SevenNet-l3i5 (machine-learned potential) predicts that SnGe2W3O15 in Cm, no. 8 has a conventional cell volume (Z = 2) of 518.5 Å³.

r²SCAN gives VB2 in P63/mmc, no. 194 a volume of the unit cell (12 atoms) of 99.56 Å³ and a volume per atom of 8.297 Å³.

r²SCAN gives ScSn2TaO6 in Fm-3m, no. 225 a cell volume (Z = 4) of 534.6 Å³.

HSEsol gives CsPbBr2Cl in Cmcm, no. 63 a cell volume of 723.6 Å³ and a number of atoms in the cell of 20.

PET-MAD-S 1.6 (machine-learned potential) gives HfZrSi2O8 in I-4, no. 82 a unit-cell volume of 234.6 Å³ and a number of formula units Z of 2.

r²SCAN predicts that KNa3FeH6 in R-3m, no. 166 has a conventional cell volume (hexagonal axes) of 468.3 Å³, a number of formula units Z of 3 and a volume per atom of 14.19 Å³.

r²SCAN gives ZnVO3 in Cmcm, no. 63 a unit cell volume (Z = 4) of 279.8 Å³.

GGA-PBEsol gives AuCu2In4 in C2/m a unit cell volume of 282.7 Å³ and a number of formula units Z of 2.

r²SCAN predicts that Sc6Hf6Ti4C11 in R-3m, no. 166 has a unit cell volume (hexagonal axes, 81 atoms) of 1161 Å³.

r²SCAN predicts that Ag12Au4Te7Se in R32, no. 155 has a unit cell volume (hexagonal axes) of 3390 Å³, a number of atoms in the cell of 144 and a volume per atom of 23.54 Å³.

r²SCAN predicts that CdTiO3 in Pmc21, no. 26 has a unit cell volume (20 atoms) of 220.4 Å³ and a volume per atom of 11.02 Å³.

r²SCAN+rVV10 predicts that SrN in C2/m, no. 12 has a volume of the unit cell of 337.5 Å³ and a number of formula units Z of 8.

r²SCAN predicts that ZrPt6Al in P4/mmm, no. 123 has a cell volume (8 atoms) of 124.1 Å³.

GGA-PBEsol predicts that Ta3TiCu6Ga2 in Cm, no. 8 (remark: doubtful: it relaxed to a cell whose proportions differ from the given one's by over 8%) has a volume of the unit cell of 336.6 Å³ and a number of formula units Z of 2.

GGA-PBE predicts that Ga4SbAs3 in P-43m, no. 215 has a cell volume of 203.7 Å³, a number of atoms in the cell of 8 and a volume per atom of 25.46 Å³.

LDA gives natisite-type Li2TiGeO5 a unit cell volume of 184.3 Å³ and a number of atoms in the cell of 18.